Calculated properties

| compound | symmetry | method | remark | magnetic moment [μB/formula unit] |
|---|---|---|---|---|
| FeNi$_3$ | Pmmm, No. 47 | WC | - | 4.52 |
| EuCu$_2$Sn$_2$ | C2/m, No. 12 | r2SCAN+SOC | other calculations of this phase find no net moment | 6.82 |
| FeCrTe5 | Cmcm | r2SCAN+rVV10 | the magnetic order is undecided | 0.00 |
| mitrofanovite Pt$_3$Te$_4$ | - | rev-vdW-DF2 | - | 0.00 |